{"compound": "MgAuCuGa", "space_group": "F-43m", "method": "revTPSS", "unit cell volume [Å³]": 243.5, "number of atoms in the cell": 16, "volume per atom [Å³]": 15.22}
{"compound": "TbMnO3", "space_group": "Pnma", "method": "r2SCAN+U", "unit cell volume [Å³]": 228.8, "number of formula units Z": 4}